Simulation summary

## Rb2VCl3F in Immm
CHGNet 0.3.0 (machine-learned potential) results
remark: not the ground state
unit-cell volume (Z = 2): 380.2 Å³
volume per atom: 27.16 Å³

## Sr2CoAl2O6 in C2/m
GGA-PBEsol results
cell volume V: 289.3 Å³
number of formula units Z: 2

## Sm5Pt2Te2 in Cmce
r²SCAN results
unit-cell volume (Z = 4): 1004 Å³

## EuCo4Ni6Si2 in P4/nmm
PBE+U results
conventional cell volume (Z = 2): 318.5 Å³

## ThNi2 in P6/mmm
GGA-PBEsol results
cell volume V: 52.82 Å³
number of formula units Z: 1

## Ga4InAs2Sb3 in R3m
GGA-PBE results
unit cell volume (hexagonal axes): 863.6 Å³
number of formula units Z: 3

## Zr2TaC2 in Fddd
r²SCAN results
volume of the unit cell: 1168 Å³
number of atoms in the cell: 80

## Ni5GaSe2 in I4/mmm
rVV10 results
cell volume (16 atoms): 242.7 Å³